{"formula": "BaPt3Al5", "sg": "Cmcm", "xc": "r2SCAN", "energy above the ground-state hull [meV atom⁻¹]": 7, "cohesive energy [eV per atom]": 5.09, "total density of states (TDOS) at EF [per eV per atom]": 0.37, "unrenormalized Sommerfeld coefficient γ0 [mJ/(mol K²)]": 7.83, "mass per unit volume [g/cc]": 8.22, "ΔEf with SOC [eV per atom]": -0.964}
{"formula": "PdSi", "sg": "F-43m, cubic", "xc": "PBEsol+DMFT", "Sommerfeld constant [mJ/(mol K²)]": 2.042}
{"formula": "In2CuCo2", "sg": "I4/mmm, tetragonal", "case": "uniaxial strain ∥ [100]: +2.4%, transverse dimensions constant", "xc": "PBEsol+DMFT", "Sommerfeld constant [mJ/(mol K²)]": 97.60}
{"formula": "Li3LaAs2", "sg": "P-3m1", "xc": "r2SCAN", "phonon entropy at 50 K [J/(mol K)]": 15.0, "phonon entropy at 100 K [J/(mol K)]": 54.0, "phonon entropy at 200 K [J/(mol K)]": 122.4, "phonon entropy at 298 K [J/(mol K)]": 173.4, "phonon entropy at 600 K [J/(mol K)]": 271.8, "phonon entropy at 1000 K [J/(mol K)]": 346.8}
{"formula": "Co8Ir", "sg": "I4/mmm, tetragonal", "xc": "PBEsol+DMFT", "Sommerfeld constant [mJ/(mol K²)]": 84.996}
{"formula": "UCrLi2S4", "sg": "P2/m, monoclinic", "xc": "r2SCAN", "energy above the ground-state hull [meV atom⁻¹]": 62, "cohesive energy [eV per atom]": 4.47, "total density of states (TDOS) at EF [per eV per atom]": 0.24, "unrenormalized Sommerfeld coefficient γ0 [mJ/(mol K²)]": 4.48, "mass per unit volume [g/cc]": 4.78, "ΔEf with SOC [eV per atom]": -1.476}
{"formula": "Cr3Si-type PtMo3", "xc": "r2SCAN", "energy above the ground-state hull [meV atom⁻¹]": 70, "cohesive energy [eV per atom]": 5.75, "total density of states (TDOS) at EF [per eV per atom]": 0.94, "unrenormalized Sommerfeld coefficient γ0 [mJ/(mol K²)]": 8.84, "mass per unit volume [g/cc]": 12.95, "ΔEf with SOC [eV per atom]": -0.108}
{"formula": "BaPd2Zn2", "sg": "Fddd", "xc": "r2SCAN", "energy above the ground-state hull [meV atom⁻¹]": 34, "cohesive energy [eV per atom]": 3.19, "total density of states (TDOS) at EF [per eV per atom]": 0.39, "unrenormalized Sommerfeld coefficient γ0 [mJ/(mol K²)]": 4.60, "mass per unit volume [g/cc]": 7.13}
{"formula": "Cs2Pb2PaS6", "sg": "C2/m", "xc": "r2SCAN+rVV10", "energy above the ground-state hull [meV atom⁻¹]": 78, "cohesive energy [eV per atom]": 4.25, "total density of states (TDOS) at EF [per eV per atom]": 0.48, "unrenormalized Sommerfeld coefficient γ0 [mJ/(mol K²)]": 12.5, "mass per unit volume [g/cc]": 5.13, "ΔEf with SOC [eV per atom]": -1.206}
{"formula": "ZnCuScY", "sg": "F-43m, cubic", "xc": "r2SCAN", "energy above the ground-state hull [meV atom⁻¹]": 39, "cohesive energy [eV per atom]": 3.67, "total density of states (TDOS) at EF [per eV per atom]": 0.71, "unrenormalized Sommerfeld coefficient γ0 [mJ/(mol K²)]": 6.68, "mass per unit volume [g/cc]": 5.52}
{"formula": "NbMo3Se6Te2", "sg": "P3m1", "xc": "PBEsol+DMFT", "Sommerfeld constant [mJ/(mol K²)]": 14.17}
{"formula": "BaAgZn2", "sg": "R-3m", "xc": "r2SCAN", "energy above the ground-state hull [meV atom⁻¹]": 62, "cohesive energy [eV per atom]": 2.17, "total density of states (TDOS) at EF [per eV per atom]": 0.63, "unrenormalized Sommerfeld coefficient γ0 [mJ/(mol K²)]": 5.92, "mass per unit volume [g/cc]": 6.09}
{"formula": "Co2YSiAs", "sg": "I4mm, tetragonal", "case": "fixed YCo2SiP cell", "xc": "PBEsol+DMFT", "Sommerfeld constant [mJ/(mol K²)]": 14.010}
{"formula": "Co2AlSi2", "sg": "P-3m1", "xc": "PBEsol+DMFT", "Sommerfeld constant [mJ/(mol K²)]": 3.885}
{"formula": "InGa2Sb3", "sg": "Cc", "xc": "r2SCAN+rVV10", "phonon entropy at 50 K [J/(mol K)]": 39.6, "phonon entropy at 100 K [J/(mol K)]": 97.2, "phonon entropy at 200 K [J/(mol K)]": 183.0, "phonon entropy at 298 K [J/(mol K)]": 238.8, "phonon entropy at 600 K [J/(mol K)]": 340.8, "phonon entropy at 1000 K [J/(mol K)]": 417.0}
{"formula": "Mo2IrCo5", "sg": "Amm2", "case": "+0.75% shear strain between [010] and [100]", "xc": "PBEsol+DMFT", "Sommerfeld constant [mJ/(mol K²)]": 36.296}
{"formula": "LiLu4Ge4", "sg": "Pnma", "xc": "r2SCAN, harmonic, at constant volume", "r²SCAN-calculated harmonic lattice heat capacity Cv at 298 K [J/(mol K)]": 213.3}
{"formula": "PuMn2Ac3N6", "sg": "C2/m, monoclinic", "xc": "r2SCAN", "energy above the ground-state hull [meV atom⁻¹]": 104, "cohesive energy [eV per atom]": 5.16, "total density of states (TDOS) at EF [per eV per atom]": 0.24, "unrenormalized Sommerfeld coefficient γ0 [mJ/(mol K²)]": 6.8, "mass per unit volume [g/cc]": 8.73, "ΔEf with SOC [eV per atom]": -1.093}
{"formula": "Co2ScB2", "sg": "I4/mmm, tetragonal", "xc": "PBEsol, quasi-harmonic to first order, at constant pressure, with the electrons' part, if any", "isobaric heat capacity Cp at 300 K (PBEsol) [J/(mol K)]": 99.5}
{"formula": "GaInHf6", "sg": "P4/mmm, tetragonal", "xc": "r2SCAN", "energy above the ground-state hull [meV atom⁻¹]": 51, "cohesive energy [eV per atom]": 5.64, "total density of states (TDOS) at EF [per eV per atom]": 0.71, "unrenormalized Sommerfeld coefficient γ0 [mJ/(mol K²)]": 13.28, "mass per unit volume [g/cc]": 12.62, "ΔEf with SOC [eV per atom]": -0.214}
{"formula": "rock-salt TaC", "sg": "Fm-3m, cubic", "xc": "Eliashberg theory (on r2SCAN's linear response, with PBEsol's spin-orbit correction)", "Sommerfeld coefficient γ (r2SCAN, SOC-corrected where applicable) [mJ/(mol K²)]": 2.80, "anisotropic Eliashberg Tc (r2SCAN, with any spin-orbit correction) [K]": 12.1, "λe-ph": 0.98, "superconducting critical temperature Tc (isotropic Migdal–Eliashberg, r2SCAN, with any spin–orbit coupling correction) [K]": 11.9, "relative spread of the superconducting gap over the Fermi surface (r2SCAN, with any SOC correction) [%]": 25, "r2SCAN London penetration depth λL in the clean limit, including any SOC correction [nm]": 33, "measured": "Sommerfeld coefficient = 3.2 mJ/(mol K²) (B1, low-temperature specific heat), electron–phonon coupling constant = 0.62"}
{"formula": "InCo2Y", "sg": "Pmma, orthorhombic", "case": "(001) slab, d_slab = 7.1 Å", "xc": "PBEsol+DMFT", "Sommerfeld constant [mJ/(mol K²)]": 37.484}
{"formula": "Zr7La8SrN16", "sg": "P-1, triclinic", "xc": "a learned potential, harmonic, on a structure that the potential relaxed and DFT didn't", "ω_upper/ω_lower of the lowest phonon gap (MLIP, 1 if none)": 1.2, "vibrational zero-point energy calculated with a machine learning force field [meV atom⁻¹]": 53.3, "vibrational entropy at 298 K from a machine-learning potential [J/(mol K)]": 726}
{"formula": "MgAgZn3", "sg": "P21/m", "xc": "r2SCAN", "energy above the ground-state hull [meV atom⁻¹]": 56, "cohesive energy [eV per atom]": 1.87, "total density of states (TDOS) at EF [per eV per atom]": 0.29, "unrenormalized Sommerfeld coefficient γ0 [mJ/(mol K²)]": 3.40, "mass per unit volume [g/cc]": 6.68}